Calculated properties

Calculations on orthorhombic LiAsWO₆ in Imma, no. 74 with DFT-PBEsol yield a volume of the unit cell of 477.6 Å³ and a number of formula units Z of 4. Calculations on MoV4 in P-1 with DFT-HSE06 yield a volume of the unit cell of 67.47 Å³ and a number of formula units Z of 1. Calculations on cubic CsTcF₆ in Fm-3m, no. 225 with DFT-r2SCAN yield a volume of the unit cell (32 atoms) of 930.4 Å³. With DFT-PBEsol, we obtain for orthorhombic InPd₂Ga in Cmcm, no. 63 a volume of the unit cell (16 atoms) of 253.4 Å³. Calculations on Li2SnGeS4 in I-42m with DFT-r2SCAN yield a volume of the unit cell of 326.7 Å³ and a number of formula units Z of 2. Calculations on triclinic Hf₂TeSeS₈ in P-1, no. 2 with SevenNet-l3i5+D3(BJ) (machine-learned potential) yield a volume of the unit cell of 253.1 Å³, a number of formula units Z of 1 and a volume per atom of 21.09 Å³. Calculations on trigonal In₃Al₃P₂As₄ in P3m1, no. 156 with DFT-HSE06 yield a volume of the unit cell of 296.4 Å³ and a number of formula units Z of 1. Calculations on VF2 in P42/mnm with DFT-PBE yield a volume of the unit cell of 76.63 Å³ and a number of atoms in the cell of 6. With PET-MAD-S 1.6 (machine-learned potential), we obtain for rhombohedral Nb₅C₂N₃ in R-3m, no. 166 a volume of the unit cell (hexagonal axes) of 335.2 Å³ and a number of atoms in the cell of 30. Calculations on monoclinic Al₂MoTe₄ in P2₁/m, no. 11 with r2SCAN+rVV10 yield a volume of the unit cell of 1380 Å³ and a number of atoms in the cell of 42. With MACE-MPA-0 (machine-learned potential), we obtain for orthorhombic InCu₃O₂ in Pmma, no. 51 a volume of the unit cell (12 atoms) of 186.0 Å³. Calculations on tetragonal TbEuNi₂B₈ in I4/mmm, no. 139 with PBE+U yield a volume of the unit cell (48 atoms) of 498.2 Å³.